Simulation summary

We ran r2SCAN+U on MoTiCa2O6 in P-1, #2 and found that its highest phonon frequency is 765 cm-1, its mean phonon frequency is 343 cm-1, its Debye temperature of the mean phonon frequency is 658 K, its widest phonon gap is 95 cm-1, its zero point energy is 63.8 meV/atom and its isochoric specific heat at 298 K is 0.611 J/(g K).

When Y4GeTe4 in C2/m, #12 is calculated with r2SCAN+rVV10 (remark: may be too low, without LO-TO splitting), the highest phonon frequency is 212 cm-1.

We ran r²SCAN on triclinic rubidium niobate and found that its highest phonon frequency is 886 cm-1, its highest longitudinal phonon frequency at gamma is 880 cm-1, its mean phonon frequency is 318 cm-1, its Debye temperature of the mean phonon frequency is 611 K, its widest phonon gap is 36 cm-1 and its zero point energy is 59.2 meV/atom.

We ran r²SCAN on ordered Hf0.5Zr0.5O2 in I41md, #109 and found that its highest phonon frequency is 790 cm-1, its mean phonon frequency is 350 cm-1, its Debye temperature of the mean phonon frequency is 672 K, its widest phonon gap is 46 cm-1, its zero point energy is 65.2 meV/atom and its isochoric specific heat at 298 K is 0.346 J/(g K).

We ran r2SCAN+rVV10 on BiBa4SbO in I4mm, #107 and found that its highest phonon frequency is 341 cm-1, its highest longitudinal phonon frequency at gamma is 257 cm-1, its mean phonon frequency is 102 cm-1, its Debye temperature of the mean phonon frequency is 196 K, its widest phonon gap is 46 cm-1 and its zero point energy is 19.0 meV/atom.

When K2Cu3US5 in Cmcm is calculated with r²SCAN, the highest phonon frequency is 301 cm-1, the mean phonon frequency is 166 cm-1, the Debye temperature of the mean phonon frequency is 319 K, the widest phonon gap is 69 cm-1, the zero point energy is 30.9 meV/atom and the isochoric specific heat at 298 K is 0.386 J/(g K).

When NbCs2F6 in P-3m1, #164 is calculated with r²SCAN, the highest phonon frequency is 587 cm-1, the highest longitudinal phonon frequency at gamma is 587 cm-1, the mean phonon frequency is 202 cm-1, the Debye temperature of the mean phonon frequency is 387 K, the widest phonon gap is 91 cm-1 and the zero point energy is 37.5 meV/atom.

When Cs2S2 in Immm is calculated with r2SCAN+rVV10, the highest phonon frequency is 486 cm-1, the mean phonon frequency is 120 cm-1, the Debye temperature of the mean phonon frequency is 230 K, the widest phonon gap is 315 cm-1, the zero point energy is 22.3 meV/atom and the isochoric specific heat at 298 K is 0.289 J/(g K).